DFT results

PBE+D4 predicts that In2Ga5P2Sb5 (space group Cm) has a conventional cell volume of 778.4 Å³ and a number of formula units Z of 2.
r²SCAN gives moissanite-6H (silicon carbide) a cell volume (12 atoms) of 124.0 Å³.